* Mg2AuZn3 intermetallic [R-3m]: AM05 cell volume V (hexagonal axes) 295.0 Å³, number of formula units Z 3
* Ca2 N1 P1 Sr1 [P4/mmm]: DFT-r2SCAN unit cell volume 112.3 Å³, number of formula units Z 1
* Sr3Ni3Ga4 [C2/m]: DFT-r2SCAN volume of the conventional unit cell (Z = 2) 446.6 Å³, volume per atom 22.33 Å³
* wurtzite CdTe [P63mc]: DFT (LDA) volume of the unit cell 134.3 Å³, number of atoms in the cell 4
* As4 Ga5 Sb1 [Imm2]: PET-OMAD-S (machine-learned potential) cell volume 475.7 Å³, number of atoms in the cell 20
* Ce1 Cu3 Gd11 O24 Sr1 [P1]: DFT-HSE06 unit cell volume (Z = 1) 554.8 Å³, volume per atom 13.87 Å³
* potassium tin antimonide KSnSb [R3m]: PET-OMat-S+D3(BJ) (machine-learned potential) unit cell volume (hexagonal axes, 9 atoms) 323.4 Å³
* Ge4 Sn1 [C2/m]: DFT (LDA) unit cell volume (20 atoms) 478.5 Å³, volume per atom 23.93 Å³
* Ag6V2O7 [P1]: DFT-r2SCAN unit cell volume (15 atoms) 217.1 Å³
* Ge2 N2 O1 [Cmc21]: BLYP volume of the conventional unit cell 295.5 Å³, number of atoms in the cell 20
* LaIn2 intermetallic [Imma]: DFT-r2SCAN volume of the unit cell (Z = 4) 341.5 Å³
* YPd4Cu6Au2 [Immm]: DFT-r2SCAN cell volume (Z = 2) 381.2 Å³
* magnesium zinc oxide Mg3Zn2O5 [R-3m]: MS0 volume of the unit cell (hexagonal axes) 284.8 Å³, number of formula units Z 3, volume per atom 9.493 Å³
* NiSi [Pmmn]: DFT-r2SCAN unit cell volume (4 atoms) 45.21 Å³
* LaSc2NbS6 [P21/c]: r2SCAN+rVV10 volume of the unit cell (80 atoms) 1699 Å³
* HfSn3O8 [P2/m]: SevenNet-l3i5 (machine-learned potential) cell volume 151.9 Å³, number of formula units Z 1
* Er4CoCd intermetallic [F-43m]: DFT-PBE conventional cell volume 2356 Å³, number of atoms in the cell 96
* silver telluride Ag10Te [P4/nmm]: r2SCAN+rVV10 volume of the unit cell (22 atoms) 399.1 Å³
* Al1 B3 N4 [Imm2]: PET-OMAD-S+D3(BJ) (machine-learned potential) unit cell volume 163.4 Å³, number of atoms in the cell 16
* Br1 Cl1 H2 O2 Pb1 Sr1 [Cm]: DFT-HSE06 unit cell volume (16 atoms) 307.9 Å³, volume per atom 19.24 Å³
* hexagonal WN [P-6m2]: PET-OMAD-S (machine-learned potential) cell volume 20.21 Å³, number of formula units Z 1
* perovskite PrScO3: optB86b-vdW unit cell volume (Z = 4) 261.8 Å³
* cesium potassium antimonide CsK2Sb [Fm-3m]: DFT (LDA) conventional cell volume 579.1 Å³, number of atoms in the cell 16
* Nb3W2 intermetallic [C2/m]: DFT-r2SCAN cell volume V 339.9 Å³, number of formula units Z 4
* Cd1 In4 P4 Se1 [R3m]: r2SCAN+rVV10 unit cell volume (hexagonal axes) 780.3 Å³, number of formula units Z 3, volume per atom 26.01 Å³
* Br4 Cl1 Cs2 In1 [I4mm]: PBE0 volume of the unit cell 674.5 Å³, number of formula units Z 2, volume per atom 42.16 Å³
* Ti6HfNb2In3 intermetallic [Cmmm]: DFT-r2SCAN volume of the unit cell (24 atoms) 448.1 Å³, volume per atom 18.67 Å³
* Li1 Na5 O2 Se1 [P4/mmm]: DFT-r2SCAN cell volume (9 atoms) 171.2 Å³
* strontium rhodium fluoride SrRhF6 [R-3]: DFT-r2SCAN cell volume (hexagonal axes, 24 atoms) 305.8 Å³
* Mg2Sc3Ag [P4/mmm]: optB88-vdW volume of the conventional unit cell 130.0 Å³, number of formula units Z 1, volume per atom 21.66 Å³
* BaZnIn3 intermetallic [I4mm]: DFT-r2SCAN unit cell volume (10 atoms) 274.2 Å³, volume per atom 27.42 Å³
* Ta2IrAl3 [P63/mmc]: DFT-r2SCAN unit cell volume 183.1 Å³, number of atoms in the cell 12